First-principles data

* intermetallic TaW3 [P4/mmm, tetragonal]: LDA formation energy -0.1 eV per atom
* GeAs4Se7 [P-3m1, trigonal]: vdW-DF-cx formation energy -0.1 eV per atom
* RbAg3Cd(CN)6 [P312]: r2SCAN formation energy 0.2 eV per atom
* calcium iron oxide (Ca4FeO5) [C2/m, monoclinic]: r²SCAN+U formation energy -2.9 eV per atom
* h-yttrium indium oxide: HSE06 formation energy -2.7 eV per atom
* CaICl2 [P-1, triclinic]: r²SCAN+rVV10 formation energy -2.0 eV per atom
* hafnium titanium chromium silicide (HfTiCrSi2) [Cmmm, orthorhombic]: LDA formation energy -0.7 eV per atom
* HgGeSe [P21/m, monoclinic]: r²SCAN+rVV10 formation energy -0.1 eV per atom
* Sc6Ag4AlIn [I4/mmm]: r²SCAN+rVV10 formation energy -0.4 eV per atom
* V5Ge3 [P63/mcm]: r2SCAN formation energy -0.4 eV per atom [experiment: V5Ge3 (tetragonal, I4/mcm): formation enthalpy = -331.8 kJ/mol (298 K)]
* half-Heusler TiRhSb: PET-OMat-S (machine-learned potential) formation energy -0.8 eV per atom
* intermetallic Ti5Co6Ni [Immm, orthorhombic]: r2SCAN formation energy -0.3 eV per atom
* potassium manganese indium iodide (KMnInI4) [P21/m, monoclinic]: r²SCAN+U+rVV10 formation energy -1.0 eV per atom
* intermetallic ScZr2TiCo2 [Ibam, orthorhombic]: r2SCAN formation energy -0.1 eV per atom
* lithium gold selenide (LiAuSe) [Fddd, orthorhombic]: r2SCAN formation energy -0.7 eV per atom
* intermetallic La2Ag3InGa4 [P-4m2, tetragonal]: r2SCAN formation energy -0.5 eV per atom